Calculated properties

[r²SCAN] Np₂Ti (space group P6/mmm): shear modulus = 37.7 GPa, Young's modulus = 94 GPa
[r²SCAN+rVV10] PbIF (space group P4/nmm): shear modulus = 15 GPa, Young's modulus = 37 GPa
[r²SCAN+U] Co₃Al₃Cr₂O₁₂ (space group P2₁): shear modulus = 76.6 GPa, Young's modulus = 204 GPa
[r²SCAN+U] CrTeO₃F₃ (space group R3): shear modulus = 60 GPa, Young's modulus = 138 GPa
[r²SCAN] Li2HgPd2O4 (space group C2/m): shear modulus = 23 GPa, Young's modulus = 64 GPa
[GGA-PBE] TbPd₂Zn (space group Fm3̄m): shear modulus = 3.5 GPa, Young's modulus = 10 GPa
[r²SCAN] GdRu2 (space group P63/mmc): shear modulus = 27 GPa, Young's modulus = 77 GPa
[r²SCAN] RuBe (space group P6₃/mmc): shear modulus = 109 GPa, Young's modulus = 283 GPa
[r²SCAN] TiCrGe (space group P6̄2m), without spin polarization: shear modulus = 59 GPa, Young's modulus = 158 GPa
[r²SCAN+rVV10] NaTlSe₃ (space group Cmc2₁): shear modulus = 11 GPa, Young's modulus = 30 GPa
[r²SCAN] ZrOsTe (space group F-43m): shear modulus = 73 GPa, Young's modulus = 191 GPa
[r²SCAN] Lu2ZnGeO6 (space group P21/c): shear modulus = 83 GPa, Young's modulus = 218 GPa
[r²SCAN] LaCoSi (space group I41md): shear modulus = 38 GPa, Young's modulus = 94 GPa
[r²SCAN] Ca2ZnSi2O7 (space group P-421m): shear modulus = 40 GPa, Young's modulus = 105 GPa
[GGA-PBE] BaMg₂Pt (space group Cmcm): shear modulus = 20 GPa, Young's modulus = 51 GPa
[r²SCAN] Cs₂Co₂Sn₃O₁₀ (space group C2/m): shear modulus = 63 GPa, Young's modulus = 162 GPa
[r²SCAN] LuOs2 (space group Fd-3m): shear modulus = 39.9 GPa, Young's modulus = 113 GPa
[r²SCAN+rVV10] Sr3Pd4Pt2Zn6 (space group I4/mmm): shear modulus = 28 GPa, Young's modulus = 77 GPa
[r²SCAN+rVV10] Ti₂ClF₇ (space group Cm): shear modulus = 19.1 GPa, Young's modulus = 46.5 GPa
[GGA-PBE] Cr₃Re₂ (space group I4/mmm): shear modulus = 119 GPa, Young's modulus = 316 GPa
[r²SCAN] CoPS (space group Pmn2₁): shear modulus = 126.8 GPa, Young's modulus = 300 GPa
[r²SCAN+rVV10] Rb₂PtC₂ (space group P3̄m1): shear modulus = 18 GPa, Young's modulus = 48 GPa
[r²SCAN+rVV10] NaLi₂WO₃F₃ (space group P2₁/m): shear modulus = 32 GPa, Young's modulus = 80 GPa
[r²SCAN] NbVC₂ (space group I4₁/amd), without spin polarization: shear modulus = 207 GPa, Young's modulus = 508 GPa